cubic stannous tungstate | DFT-r2SCAN | cell volume V: 398.9 Å³ | number of atoms in the cell: 24
Y<sub>5</sub>LiIn<sub>4</sub> (space group P4/mmm) | PET-OMat-S (machine-learned potential) | unit cell volume (Z = 1): 263.4 Å³